CsAg2SbCl6 (#146) was studied in r²SCAN+rVV10, where its effective mass of electrons in the (001) plane equals 1.4 m_0 and its effective mass of electrons along the crystallographic c axis equals 5.4 m_0.

Within r2SCAN, HgZn2Te3 (#9) (remark: signs depend on the cell's orientation) is found to have a nonlinear optical coefficient d33 of 150 pm/V, a nonlinear optical coefficient d11 of -106 pm/V, a nonlinear optical coefficient d12 of 101 pm/V, a nonlinear optical coefficient d31 of -72.4 pm/V, a nonlinear optical coefficient d32 of -71.3 pm/V and a nonlinear optical coefficient d13 of 1.71 pm/V.

Within r²SCAN+rVV10, LiTlCdSe3 (#8) is found to have an average electron effective mass of 0.16 m_0.

Ba2Pb2As2O (#139) was studied in PBEsol, where its lowest ω_opt(Γ) (< 0 if imaginary) equals -42.83 cm⁻¹.

Within r²SCAN+U shifted to the HSE06 gap, Bi2ZnFeO6 (#146) is found to have a calculated onset energy in excess of the band gap Eg of 0.25 eV, a direct absorption edge (α = 10 μm⁻¹) of 1.26 eV, a direct optical absorption coefficient α at λ = 589 nm of 6.0 per μm and a maximum theoretical PV efficiency for a 0.5-micrometer-thick absorber (direct absorption only) of 24.4 %.

Within r2SCAN, CdBeS2 (#115) is found to have a first moment of the normalized cadmium partial phonon density of states of 107 cm⁻¹, a first moment of the normalized beryllium partial phonon density of states of 430 cm⁻¹ and a first moment of the normalized sulfur partial phonon density of states of 267 cm⁻¹.

Within HSE06, MgBeTe2 (I-42d) is found to have a calculated E_gap of 2.90 eV.

Within r2SCAN, V4Mn5Si (#123) is found to have a formation enthalpy of -0.25 eV/atom.